Calculated properties

At the RPBE level, V36Au12C25 in P31m (compare: mixture) shows a V$_0$ (RPBE) of 11.59 Å3/atom and a ΔE$_f$ (RPBE) of -0.415 eV per atom.